DFT results

antifluorite Mg2Ge (space group Fm-3m) was studied in PBE0, where its computed minimum direct band gap equals 2.30 eV. Experimentally, it has a smallest direct gap of 1.64 eV. Within hybrid DFT (HSE06), Sr2VMoO6 (space group Cmmm, No. 65) is found to have a computed minimum direct band gap of 1.02 eV. Within hybrid DFT (HSE06), WN2 (space group Fd-3m) is found to have a computed minimum direct band gap of 1.40 eV, a computed SOC-corrected band gap of 1.34 eV and a computed spin-orbit-corrected direct band-gap energy of 1.34 eV. KAcTe4 (space group P4/nbm, No. 125) was studied in r²SCAN+rVV10, where its computed minimum direct band gap equals 1.43 eV and its computed SOC-corrected band gap equals 0.70 eV.